Calculated properties

Task: estimate the r²SCAN+U+rVV10 result for Tl$_{2}$Fe(SeO$_{3}$)$_{2}$ in C2/m, no. 12.
Answer: site-averaged Fe spin moment (incl. induced contributions) 4 μB

Task: estimate the r²SCAN+U result for AgZnNi$_{2}$F$_{8}$ in C2/m, no. 12.
Answer: site-averaged Ag spin moment (incl. induced contributions) 1 μB and site-averaged Ni spin moment (incl. induced contributions) 2 μB

Q: What does r²SCAN+U give for LiMnF4 in I41md?
A: The site-averaged Mn spin moment (incl. induced contributions) is 4 μB.

Q: What does DFT (r2SCAN) give for RuZn$_{3}$ in I4/mmm, no. 139?
A: The site-averaged Ru spin moment (incl. induced contributions) is 0.76 μB.

Task: estimate the r²SCAN+rVV10 result for C26H24MnN6O2S2 in P-1.
Answer: site-averaged Mn spin moment (incl. induced contributions) 5 μB

Task: estimate the DFT (r2SCAN) result for Ag$_{2}$MnBr$_{6}$ in Pnnm, no. 58.
Answer: site-averaged Mn spin moment (incl. induced contributions) 3.04 μB

Q: What does DFT (r2SCAN) give for NaGd$_{2}$CuS$_{4}$ in Cmcm, no. 63?
A: The site-averaged Gd spin moment (incl. induced contributions) is 7 μB.

Q: What does DFT (r2SCAN) give for PdPtTeO$_{6}$ in P$\bar{3}$1c, no. 163?
A: The site-averaged Pd spin moment (incl. induced contributions) is 1.89 μB.